Computed values

r²SCAN+rVV10 run on YInSe3 [R3m] finished: frequency of the lowest-lying optical mode = 30 cm⁻¹, highest zone-centre vibrational frequency including the LO shift = 266 cm⁻¹